DFT results

Compound & Symmetry & Case & Functional & Remark & Result & experiment \\
\hline
Pd8AgGa2 & C2/m & - & r2SCAN & - & V/N 15.2 Å³/atom & - \\
GaAl2As3 & Cc & - & a photovoltaic cell's simulation (drift-diffusion, with HSE06's gap and AMSET on r²SCAN's bands) & - & PCE under the lamp 7.39 %; fill factor under lamp illumination 79 %; short-circuit responsivity under the lamp spectrum 103 mA/W; PV cell open circuit voltage under lamp irradiation 0.91 V & - \\
Ca2YW2O8(AsO4) & I41/a & (103) surface, ending in Ca2YO2 over O, from the bulk band edges & HSE06 & - & surface electron affinity 1.67 eV & - \\
LiHgSCl & R3m & - & r²SCAN+rVV10 & - & energy offset between the first and second valence bands 0.00 eV & - \\
K$_2$CuVSe$_2$S$_2$ & C2 & temperature: 300 & r2SCAN & - & lattice thermal conductivity along the most conductive direction at room temperature (BTE, r2SCAN) 0.93 W/mK; average LTC at room temperature excluding isotope scattering, from r2SCAN Boltzmann transport calculations 0.57 W/mK; Γ$_{4ph}$/Γ$_{total}$ of heat-carrying phonons at room temperature (r2SCAN, BTE) 23.5 %; κ-weighted median phonon MFP (r2SCAN, BTE, 300 K) 6.8 nm; κ$_{ph}$,a (300 K, r2SCAN BTE) 0.47 W/mK; lattice thermal conductivity along the b axis at room temperature (BTE, r2SCAN) 0.35 W/mK & - \\
SrTi2O5 & Cmcm & gap: HSE06, wavelength: 589, thickness: 500 & r²SCAN with independent particles and HSE06's gap & - & variation of the optical absorption onset with polarisation 0.53 eV; optical absorption coefficient α at 589 nm 0.00 per μm; theoretical maximum solar cell efficiency for a film 500 nm thick 0.0 %; independent-particle electronic dielectric constant 4.75; reciprocal dispersive power 21.3 & - \\
SrHg$_2$O$_2$Cl$_2$ & P2$_1$/c & Sr monovacancy (V$_{\mathrm{Sr}}$) & r²SCAN with HSE06 band edges & further charges may be stable & number of unpaired electrons per defect of charge +2 0.00; number of unpaired electrons per defect of charge 0 0.00; number of unpaired electrons per defect of charge -1 1; number of unpaired electrons per defect of charge -2 0.00 & - \\
MoF$_6$ (molybdenum hexafluoride) & Im$\bar{3}$m & at 6 GPa & G0W0+BSE & - & electron–hole binding energy of the lowest direct excitonic state 4.098 eV; lowest bright exciton energy 5.096 eV; index of refraction at 589 nm (excitons included) 1.543 & - \\
BiPd$_2$Se$_3$ & P$\bar{3}$m1 & - & r2SCAN & - & interband ε$_2$ at 0.5 eV 65; interband ε$_2$ at 0.75 eV 42; interband ε$_2$ at 1 eV 38; interband ε$_2$ at 1.25 eV 36; interband ε$_2$ at 1.5 eV 30; interband ε$_2$ at 2 eV 20 & - \\
(10$\bar{1}$0)-oriented α-germanium nitride surface & - & 2 Ge termination above N & r2SCAN & - & work function 6.15 eV & - \\
Eu$_3$GaO$_6$ & Cmc2$_1$ & at 600 K & r2SCAN & - & ω at 50% κ$_{ph}$ accumulation (100 nm grains) 58 cm⁻¹; ω at 90% κ$_{ph}$ accumulation (100 nm grains) 158 cm⁻¹ & - \\
La$_2$GaAs & Cmcm & - & r2SCAN & - & density 5.90 g cm⁻³; E$_{hull}$ (compound itself excluded from the hull) 19 meV per atom; cohesive energy 4.64 eV/atom; total density of states (TDOS) at E$_F$ 0.50 per eV per atom & - \\
Zr$_{10}$MnBi$_5$ & I422 & - & r2SCAN & - & V/N 22.9 Å³/atom & - \\
amorphous Ge31As19Se50 & - & - & r²SCAN+rVV10 & a learned potential made the glass & optical dielectric constant 9.22; static dielectric constant (electronic + ionic) 13.7 & - \\
TiNi$_4$Ga & C2/m & - & r2SCAN & - & modulus of the gallium nuclear quadrupole coupling e²Qq/h 10.8 MHz; frequency of the uppermost Ga NQR line 5.49 MHz & - \\
CaB$_2$C$_2$ & I4/mcm & at 600 K & r2SCAN & - & ω at 50% κ$_{ph}$ accumulation (100 nm grains) 339 cm⁻¹; ω at 90% κ$_{ph}$ accumulation (100 nm grains) 756 cm⁻¹ & - \\
SrLaAg$_{10}$ & Pmmm & - & r2SCAN & - & DOS at E$_F$ 0.49 per eV per atom & - \\
Pt$_2$Te & Cmcm & - & r²SCAN+rVV10 & - & interband ε$_2$ at 3 eV 13; interband ε$_2$ at 5 eV 5.9 & - \\
Mg2Zn3S2Se3 & Imm2 & +2% biaxial strain in the (010) plane & HSE06 & - & electron effective mass 0.18 m_0 & - \\
Ca2Ru2Ga2C & C2/m & - & r2SCAN & - & mean Ca Bader volume 13.8 Å^3; mean Ru Bader volume 21.8 Å^3; mean Ga Bader volume 21.7 Å^3; mean C Bader volume 14.2 Å^3 & - \\
In4GeS4 & Pa-3 & - & r2SCAN & - & mean polar LO phonon energy 34 meV & - \\
Pd(111)/MgO$_2$H$_2$(0001) stack & - & - & r²SCAN+rVV10 with HSE06 band edges & this method failed a lab check: a barrier's change between two metals on one substrate & φ$_{Bn}$ 5.11 eV; φ$_{Bp}$ 1.43 eV & - \\
Sr$_2$Au & Pnnm & - & r2SCAN & - & average partial charge on strontium by Bader partitioning 1.16 e; average partial charge on gold by Bader partitioning -2.31 e & - \\
film of Si(111) on K$_2$PdCl$_6$(111) & - & - & r²SCAN+rVV10 & - & d$_{min}$ (film–substrate) 2.13 angstrom & - \\
AuCu$_4$Er & F-43m & - & r2SCAN & - & interband ε$_2$ at 3 eV 12; interband ε$_2$ at 5 eV 7.2 & - \\
Hg2CdZnS4 & I-42m & holes & HSE06 with spin–orbit coupling & - & thermopower at 600 K for a doping level of 1e+18 cm⁻³ 656 μV/K; thermopower at 600 K for a doping level of 1e+19 cm⁻³ 458 μV/K; thermopower at 600 K for a doping level of 1e+20 cm⁻³ 268 μV/K; thermopower at 600 K for a doping level of 1e+21 cm⁻³ 113 μV/K & - \\
AsSe$_2$ & C2 & - & r²SCAN+rVV10 & - & elastic shear modulus 9 GPa; Young's modulus 24 GPa & - \\
Rb$_3$MnO$_3$ & P2$_1$/c & - & r²SCAN+U & - & elastic constant C$_{46}$ 2.4 GPa & - \\
ordered GaP$_{0.5}$As$_{0.5}$ & R$\bar{3}$m & - & sX-LDA & - & calculated minimum vertical band gap 1.290 eV & GaP0.5As0.5 (alloy, F-43m): smallest direct gap 2.04 eV (polycrystal, 1e+17 carriers per cm³, 300 K, electroreflectance) \\
SrBiPO$_6$ & P312 & on the lattice of BaBiPO6 & PBEsol & - & static dielectric constant κ 15.4 & - \\
MoPd$_4$ & I4/m & - & r2SCAN & - & λ$_{ep}$ 0.37; share of the total EPC constant due to the three lowest-frequency phonon branches 25 %; superconducting T$_c$ 0.17 K; anisotropic T$_c$ 0.19 K; McMillan T$_c$ 0.19 K; critical temperature T$_c$ estimated with the Allen–Dynes equation 0.19 K & - \\
TiNbAl$_2$ & P4/mmm & spin-orbit: if heavy & r²SCAN with the coupling to phonons & - & Sommerfeld constant from r2SCAN with any spin-orbit coupling correction included 7.54 mJ/(mol K²) & - \\